r2SCAN+rVV10 predicts that Nb3SeI7 (space group P3m1) has a calculated smallest direct gap including spin–orbit coupling (SOC) of 0.56 eV.
r2SCAN+rVV10 predicts that Rb8Au3OBr3 (space group R-3m) has a calculated smallest direct gap including spin–orbit coupling (SOC) of 1.65 eV.
r²SCAN predicts that Ga2Al2Sb2O9 (space group Pbam) has a calculated smallest direct gap including spin–orbit coupling (SOC) of 3.30 eV.
r2SCAN+rVV10 predicts that Rb6H2ICl3 (space group C2/m) has a calculated smallest direct gap including spin–orbit coupling (SOC) of 3.83 eV.
r2SCAN+rVV10 predicts that Ba2Sn3Sb6 (barium tin antimonide) (space group Pnma) has a calculated smallest direct gap including spin–orbit coupling (SOC) of 0.18 eV.